Calculated properties

YSiGe in P6/mmm, #191 by r²SCAN+SOC -> unit-cell volume (Z = 6) 367.8 Å³
Hf-Zr-Pt-Au compound Hf₂Zr₂Pt₃Au in P1, #1 by PET-MAD-S 1.6 (machine-learned potential) -> unit-cell volume 308.3 Å³, number of formula units Z 2, volume per atom 19.27 Å³
Nb2CSTe in Cm by vdW-DF2 -> unit-cell volume 196.0 Å³, number of formula units Z 2
Ni-Ru compound NiRu in P4/mmm, #123 by DFT-r2SCAN -> unit-cell volume (Z = 1) 24.15 Å³